[r2SCAN] FeBe3 (space group I4/mmm): conventional cell volume = 135.4 Å³, number of atoms in the cell = 16
[r2SCAN+U] triclinic Co3Fe2F15 (space group P-1, triclinic): unit cell volume (20 atoms) = 288.0 Å³
[MACE-MPA-0 (machine-learned potential)] tetragonal NbZr2TiO8 (space group P-4m2, tetragonal): unit cell volume (12 atoms) = 134.1 Å³
[LDA] tetragonal SnSi2C3 (space group I-4m2, tetragonal): volume of the unit cell (12 atoms) = 139.6 Å³
[PBEsol] rhombohedral Li2Mg2In (space group R3m, rhombohedral): unit cell volume (hexagonal axes) = 299.2 Å³, number of formula units Z = 3, volume per atom = 19.95 Å³
[r2SCAN] TiVCr (space group Amm2): volume of the conventional unit cell (24 atoms) = 337.7 Å³
[PBEsol] orthorhombic NbMnIrNi (space group Pmm2, orthorhombic): conventional cell volume = 53.89 Å³, number of formula units Z = 1, volume per atom = 13.47 Å³
[r2SCAN+D4] wurtzite InP: volume of the conventional unit cell = 101.9 Å³, number of formula units Z = 2, volume per atom = 25.48 Å³
[PET-OMAD-S+D3(BJ) (machine-learned potential)] Sc2Te3 (space group Immm): unit cell volume (Z = 2) = 267.3 Å³
[r2SCAN+rVV10] tetragonal Ce2CdN2Te2 (space group P42/nmc, tetragonal): volume of the unit cell (Z = 2) = 324.8 Å³
[HSE06] monoclinic Fe2O3 (space group C2/m, monoclinic): volume of the conventional unit cell = 220.4 Å³, number of atoms in the cell = 20
[PET-OMat-S (machine-learned potential)] NbRuNiSi3 (space group R3m): unit cell volume (hexagonal axes, 18 atoms) = 276.0 Å³, volume per atom = 15.33 Å³
[r2SCAN] rhombohedral Ti4VN5 (space group R-3m, rhombohedral): unit-cell volume (hexagonal axes) = 280.4 Å³, number of atoms in the cell = 30
[PBEsol] monoclinic InGa2Bi3 (space group P2/m, monoclinic): cell volume = 157.2 Å³, number of atoms in the cell = 6
[r2SCAN] tetragonal La3Ti2O7 (space group I4/mmm, tetragonal): cell volume V = 316.1 Å³, number of atoms in the cell = 24
[r2SCAN] Nb2PdC (space group R-3m): unit cell volume (hexagonal axes) = 172.4 Å³, number of formula units Z = 3
[PBEsol] orthorhombic Sn6Ge2Te5Se3 (space group Immm, orthorhombic): unit cell volume = 890.4 Å³, number of formula units Z = 2, volume per atom = 27.83 Å³
[r2SCAN] monoclinic Mn5Fe5Ga2 (space group C2/m, monoclinic): cell volume V (24 atoms) = 313.0 Å³
[r2SCAN] tetragonal TaFe2Ni9 (space group P4/mmm, tetragonal): conventional cell volume (12 atoms) = 135.0 Å³
[SevenNet-0 (machine-learned potential)] triclinic La3Y3TaNbO14 (space group P1, triclinic): volume of the unit cell (22 atoms) = 317.1 Å³
[PET-OMat-S (machine-learned potential)] hexagonal Mo2CrN (space group P63/mmc, hexagonal): volume of the conventional unit cell (8 atoms) = 100.9 Å³
[r2SCAN] tetragonal HoZnSbO (space group P4/nmm, tetragonal): cell volume = 154.1 Å³, number of formula units Z = 2, volume per atom = 19.26 Å³
[r2SCAN+D4] Mg3HgS2Se2 (space group Pmm2): cell volume V = 199.4 Å³, number of formula units Z = 1
[r2SCAN+rVV10] monoclinic NiO(OH) (space group Cm, monoclinic): volume of the unit cell (8 atoms) = 64.24 Å³, volume per atom = 8.030 Å³
[PBEsol] monoclinic MgPbS2 (space group C2/m, monoclinic): unit cell volume (Z = 6) = 518.0 Å³
[r2SCAN+D3(BJ)-ATM] triclinic H4MgCdO4 (space group P1, triclinic): unit cell volume = 87.91 Å³, number of formula units Z = 1, volume per atom = 8.791 Å³
[r2SCAN+U] α-CrPO4-type SrCo2Fe(PO4)3: unit-cell volume (Z = 4) = 909.7 Å³
[r2SCAN] ZnCuP2O7 (space group P1): cell volume V (11 atoms) = 120.6 Å³
[r2SCAN] monoclinic LaPtAu2 (space group C2/c, monoclinic): volume of the conventional unit cell (Z = 4) = 346.4 Å³
[PBEsol] TaSbO5 (space group P2/m): unit-cell volume (Z = 2) = 171.8 Å³
[r2SCAN+SOC] tetragonal HfIr5Al4 (space group P4/mmm, tetragonal): conventional cell volume = 141.5 Å³, number of atoms in the cell = 10
[PBEsol] Mg3GaN3 (space group P63/mmc): unit cell volume = 193.2 Å³, number of atoms in the cell = 14, volume per atom = 13.80 Å³